| compound | space group | system | functional | spread of the absorption onset energy E_onset between polarisations [eV] | absorption coefficient at 589 nm [per μm] | maximum theoretical power conversion efficiency (PCE) of a solar absorber layer 500 nm thick [%] | high-frequency dielectric constant ε_∞ in the independent-particle approximation | constringence |
|---|---|---|---|---|---|---|---|---|
| Ca9Hg11O20 | P-1 | gap: HSE06, wavelength: 589, thickness: 500 | r2SCAN with independent particles and HSE06's gap | 0.24 | 0.00 | 0.0 | 3.27 | 27.5 |